Q: What does DFT (r2SCAN) give for Si₂₈.₂Al₁₂.₁O₂₉.₈N₂₉.₈ glass (remark: a learned potential made the glass)?
A: The εs is 7.30.

Task: estimate the DFT (r2SCAN) result for Sb-Se-Te-Ge glass (26 at.% Se, 17 at.% Te and 14 at.% Ge, balance Sb) (remark: a learned potential made the glass).
Answer: εs 30.231

Q: What does DFT (r2SCAN) give for aluminum hafnium silicon zirconium oxide glass (Al₀.₆₁Hf₀.₁₈Si₀.₁₄Zr₀.₀₇O₁.₆₉₅) (remark: a learned potential made the glass)?
A: The εs is 11.853.